With r2SCAN+rVV10, we obtain for SrCuBi (space group P63/mmc) an E_form of -0.64 eV/atom. With r2SCAN, we obtain for GaO8RbSe2 (space group C2/m, No. 12) a non-SOC r2SCAN band gap of 3.77 eV.